Computed values

Q: What does r2SCAN+rVV10 with HSE06 band edges give for F at the Te position in ordered ZnTe0.25Se0.75 in P-43m (in the growth that favours it most)?
A: The formation energy with Fermi level in mid gap is 1.29 eV.

Q: What does r2SCAN+rVV10 with HSE06 band edges give for I at the Te position in 2H-tungsten telluride in P63/mmc (in the growth that favours it most) (remark: further charges may be stable)?
A: The formation energy with Fermi level in mid gap is 2.01 eV.